Calculated properties

Calculations on Mg2PdGa (space group P21/m) with r2SCAN yield a reflectance at a wavelength of 450 nm of 61 %, a reflectance at a wavelength of 550 nm of 68 %, a reflectance at a wavelength of 633 nm of 70 % and a reflectance at a wavelength of 650 nm of 72 %.
Calculations on MnHBr4 (space group P-1) with r²SCAN+U+rVV10 shifted to the HSE06 gap yield a theoretical excess of the optical onset over the energy gap of 0.20 eV, a direct absorption onset at α = 10 μm⁻¹ of 1.72 eV, a direct contribution to the absorption coefficient at 589 nm of 16 per μm and a maximum theoretical PV efficiency for a 0.5-micrometer-thick absorber (direct absorption only) of 25.9 %.
With r²SCAN+U, we obtain for Sr3CaCu4O8 (space group Pmmm) a maximum integrated spin magnetization within an atomic sphere of 0.56 μB.
With r2SCAN, we obtain for TbNiIn2 (space group Cmcm) a mean Tb Bader volume of 18.4 Å3, a mean Ni Bader volume of 17.6 Å3 and a mean In Bader volume of 23.2 Å3.
Calculations on Ni3Sn4 (space group C2/m) (at 300 K) with r2SCAN (remark: metallic, and in good metals electrons carry most of the heat; the lattice part leaves out scattering by electrons, so may be too high) yield a κ_e (Wiedemann–Franz, 300 K) of 56 W/m-K, a lattice thermal conductivity κ_L of 3.9 W/m-K, a phonon thermal conductivity of the isotopically pure crystal of 4.0 W/m-K, a lattice thermal conductivity of a polycrystal with 100 nm grains of 2.8 W/m-K, a lattice thermal diffusivity (D_lat) of 1.8 mm²/s, a volumetric heat capacity at constant volume of 2.24 MJ/(m³ K) and a heat-capacity-weighted anharmonic linewidth-to-frequency ratio in percent of 1.7. As measured, it has a thermal conductivity of 19.6 W/(m K) (293 K).
Calculations on a Sc-site vacancy in scandium tantalate (space group Pnc2) with r²SCAN with HSE06 band edges (remark: further charges may be stable) yield a trap level E_t − E_v (2+/0) of 1.11 eV, a trap depth E_c − E_t (2+/0) of 4.13 eV, a trap level E_t − E_v (0/3-) of 1.64 eV and a trap depth E_c − E_t (0/3-) of 3.60 eV.
With r2SCAN, we obtain for Zn2InCr3S8 (space group R-3m) a mean local plus induced spin moment per Cr atom of 3 μB.
With r²SCAN+U, we obtain for LiV2(PO4)3 (space group P21/c) a Curie temperature of 17 K, a magnetic transition temperature (MFA) of 27 K, a Curie-Weiss temperature θ_CW of 27 K, a magnon band width of 23 meV, a spin wave stiffness parameter D_sw of 44 meV Å² and an A_ex of 0.17 pJ/m.
With r²SCAN+rVV10, we obtain for SrAtF (space group P4/nmm) an E_hull of 0.0 meV/atom, a theoretical density of 6.23 g/cm³ and an E_form (SOC) of -2.955 eV atom⁻¹.
Calculations on spinel cobalt manganite with r2SCAN yield a Curie-Weiss temperature θ_CW of -501 K.
Calculations on SrLaTa2O3N3 (space group P1) with r²SCAN + spin-orbit coupling yield a VB spin splitting of 7 meV, a CB spin splitting of 18 meV and a spin-splitting coefficient α_CB of 0.23 eV Å.
With r²SCAN and r²SCAN+rVV10, we obtain for Hf3ZrS8 (space group R-3m) a max. polar LO freq. of 334 cm^-1.
Calculations on YbHCl (space group P4/nmm) (at 300 K) with r2SCAN yield a phonon frequency at which cumulative κ_lat reaches 50% of the total of 48 cm^-1 and a phonon frequency at which cumulative κ_lat reaches 90% of the total of 106 cm^-1.
Calculations on Am2O2(SO4) (space group C2/c) with r2SCAN yield a magnitude of m_s(Am) with SOC of 5.26 μB and a total m_s (with SOC) of 11.67 μB per formula unit.
With r2SCAN, we obtain for SrPt2ZnIn (space group I-4m2) a PDOS(E_F) of strontium 4d orbitals per eV per atom of Sr of 0.31, a PDOS(E_F) of platinum 5d orbitals per eV per atom of Pt of 0.26, a PDOS(E_F) of zinc 3d orbitals per eV per atom of Zn of 0.007, a PDOS(E_F) of indium 5s orbitals per eV per atom of In of 0.090 and a PDOS(E_F) of indium 5p orbitals per eV per atom of In of 0.54.
Calculations on ZnCoF5 (space group P21/c) with r²SCAN+U yield an E_hull of 40 meV/atom and a theoretical density of 4.38 g/cm³.